Calculations on AgCuPtF6 (P42nm) with DFT-r2SCAN (remark: has imaginary modes) yield a maximum imaginary frequency in the phonon spectrum (given as negative) of -13 cm-1 and a highest lattice vibrational frequency of 522 cm-1.
Calculations on bcc gold with DFT-r2SCAN (remark: has imaginary modes) yield a maximum imaginary frequency in the phonon spectrum (given as negative) of -13 cm-1 and a highest lattice vibrational frequency of 143 cm-1.
With r2SCAN+rVV10, we obtain for Ba3NBr3 (C2/m) (remark: has imaginary modes) a maximum imaginary frequency in the phonon spectrum (given as negative) of -17 cm-1, a highest lattice vibrational frequency of 516 cm-1 and a frequency of the uppermost LO branch as q → 0 of 516 cm-1.
Calculations on dibismuth triselenide (C2/m) with r2SCAN+rVV10 (remark: has imaginary modes) yield a maximum imaginary frequency in the phonon spectrum (given as negative) of -14 cm-1 and a highest lattice vibrational frequency of 194 cm-1.
With r2SCAN+rVV10, we obtain for Ba3HfS5 (I4/mcm) (remark: has imaginary modes) a maximum imaginary frequency in the phonon spectrum (given as negative) of -49 cm-1, a highest lattice vibrational frequency of 429 cm-1 and a frequency of the uppermost LO branch as q → 0 of 429 cm-1.
With r2SCAN+U, we obtain for Ba5Cr5O14 (C2/m) (remark: has imaginary modes) a maximum imaginary frequency in the phonon spectrum (given as negative) of -29 cm-1.